{"compound": "vanadium disulfide/monolayer molybdenum ditelluride contact", "method": "r²SCAN+rVV10", "unrelaxed work of adhesion [J/m2]": 0.343, "vertical separation dz at the interface [Å]": 3.44, "contact work function [eV]": 5.68, "vacuum level shift on adding the 2D layer [eV]": -0.659}